When monoclinic PbSnRh10 [C2/m] is calculated with LDA, the cell volume V is 344.3 Å³ and the number of formula units Z is 2.